Simulation summary

When SrMnWO6 [P312] is calculated with TM, the magnetic moment is 3.00 μB per formula unit.

We ran PBEsol+SOC on FeNi₃ [P4/mmm, no. 123] (remark: not the ground state) and found that its magnetic moment is 0.30 μB per formula unit.

We ran r²SCAN on SrMgMnF₆ [P3̄1c, no. 163] (remark: another spin order may be lower) and found that its total magnetic moment per formula unit is 5.00 μB.

When Ag₂FeSnS₄ [Pmn2₁, no. 31] is calculated with r²SCAN (remark: not the ground state), the total spin moment is 4.00 μB per formula unit.

When Zr₄P₃Te [P6̄m2, no. 187] is calculated with r²SCAN, the total spin moment is 0.00 μB per formula unit.

When MoReSe4 [P-6m2] is calculated with r2SCAN+rVV10 (remark: another spin order may be lower), the magnetic moment is 0.90 μB per formula unit.

When CrSbO₄ (chromium antimonate) [Cmmm, no. 65] is calculated with LDA (remark: other calculations of this phase find no net moment), the total magnetization is 2.82 μB per formula unit.

When La₃Fe₄O₁₂ [Pmm2, no. 25] is calculated with r2SCAN+U, the net magnetic moment is 0.00 μB/formula unit.

When K2NiF4-type Ba2RuO4 [I4/mmm] is calculated with vdW-DF-cx (remark: the magnetic order is undecided), the magnetic moment is 0.00 μB/formula unit.

When MnNi2O3 [Immm] is calculated with PBE+U, the net magnetic moment per f.u. is 0.00 Bohr magnetons.

We ran r²SCAN on CrRu₂ZnGa [Pmmn, no. 59] (remark: another spin order may be lower) and found that its total magnetic moment is 1.28 μB/formula unit.

When CuZnSe₂ [R3m, no. 160] is calculated with optB86b-vdW, the magnetic moment is 0.00 μB/formula unit.